First-principles data

Formula; Space group; Method; Result
As1 Hg1 Sb1; P4/nmm; r²SCAN; "cell volume V 153.1 Å³; number of atoms in the cell 6"
Ac1 O6 Pa1 Ra2; Fm-3m; r²SCAN; cell volume (Z = 4) 786.4 Å³
Ge1 Mn1 Zr1; P63mc; r²SCAN; "cell volume 102.7 Å³; number of formula units Z 2"
C1 Ge3 Pb4; Amm2; DFT-LDA; "volume of the conventional unit cell 416.8 Å³; number of formula units Z 2"
In3P2Sb; I-4m2; DFT-LDA; "conventional cell volume 331.8 Å³; number of atoms in the cell 12"
hcp yttrium; P63/mmc; PW91; volume of the unit cell (2 atoms) 64.99 Å³
Ge1 N1 O2 Sc1; R3m; r2SCAN+rVV10; "unit-cell volume (hexagonal axes) 162.2 Å³; number of formula units Z 3; volume per atom 10.81 Å³"
wurtzite cadmium sulfide; -; GGA-PBEsol; "cell volume V 98.82 Å³; number of formula units Z 2"